DyAsS in Pnma, electrons; hybrid DFT (HSE06); Seebeck coefficient at 900 K (doping 1e+18 per cm³): -69 μV/K; Seebeck coefficient at 900 K (doping 1e+19 per cm³): -92 μV/K; Seebeck coefficient at 900 K (doping 1e+20 per cm³): -142 μV/K; Seebeck coefficient at 900 K (doping 1e+21 per cm³): -66 μV/K
Mg4N12OP6 in I-43m, conduction-band electrons; r2SCAN + SOC; Seebeck coefficient at 900 K (doping 1e+18 per cm³): -580 μV/K; Seebeck coefficient at 900 K (doping 1e+19 per cm³): -383 μV/K; Seebeck coefficient at 900 K (doping 1e+20 per cm³): -196 μV/K; Seebeck coefficient at 900 K (doping 1e+21 per cm³): -57 μV/K
LaNbO4 in P2/c, conduction-band electrons; r2SCAN + SOC; Seebeck coefficient at 900 K (doping 1e+18 per cm³): -789 μV/K; Seebeck coefficient at 900 K (doping 1e+19 per cm³): -591 μV/K; Seebeck coefficient at 900 K (doping 1e+20 per cm³): -393 μV/K; Seebeck coefficient at 900 K (doping 1e+21 per cm³): -202 μV/K
Cd7Te8Zn in F-43m, hole transport; r2SCAN + SOC (remark: The undoped crystal's own electrons and holes change the coefficient by 10 μV/K or more up to 10¹⁸ per cm³ at 900 K, and the second set's often at heavier doping and lower temperature too. Those values hang on the gap, and on giving electrons and holes the same relaxation time. r2SCAN usually makes a gap too narrow. HSE06 gives these bands a gap of 1.32 eV); Seebeck coefficient at 900 K (doping 1e+18 per cm³): 609 μV/K; Seebeck coefficient at 900 K (doping 1e+19 per cm³): 426 μV/K; Seebeck coefficient at 900 K (doping 1e+20 per cm³): 235 μV/K; Seebeck coefficient at 900 K (doping 1e+21 per cm³): 84 μV/K
BaIrP in P2_13, conduction-band electrons; HSE06 + SOC; Seebeck coefficient at 900 K (doping 1e+18 per cm³): 11 μV/K; Seebeck coefficient at 900 K (doping 1e+19 per cm³): 11 μV/K; Seebeck coefficient at 900 K (doping 1e+20 per cm³): 10 μV/K; Seebeck coefficient at 900 K (doping 1e+21 per cm³): 3 μV/K
Na2Te2O7 in Imma, holes; HSE06 + SOC; Seebeck coefficient at 900 K (doping 1e+18 per cm³): 821 μV/K; Seebeck coefficient at 900 K (doping 1e+19 per cm³): 623 μV/K; Seebeck coefficient at 900 K (doping 1e+20 per cm³): 424 μV/K; Seebeck coefficient at 900 K (doping 1e+21 per cm³): 225 μV/K
orthorhombic CaCl2 in Pnnm, conduction-band electrons; HSE06 + SOC; Seebeck coefficient at 900 K (doping 1e+18 per cm³): -680 μV/K; Seebeck coefficient at 900 K (doping 1e+19 per cm³): -483 μV/K; Seebeck coefficient at 900 K (doping 1e+20 per cm³): -293 μV/K; Seebeck coefficient at 900 K (doping 1e+21 per cm³): -147 μV/K
CaMo2O7 in P2_1, hole transport; r2SCAN + SOC (remark: The holes are so heavy that they may hop rather than move in bands, which the calculation assumes); Seebeck coefficient at 900 K (doping 1e+18 per cm³): 898 μV/K; Seebeck coefficient at 900 K (doping 1e+19 per cm³): 700 μV/K; Seebeck coefficient at 900 K (doping 1e+20 per cm³): 502 μV/K; Seebeck coefficient at 900 K (doping 1e+21 per cm³): 304 μV/K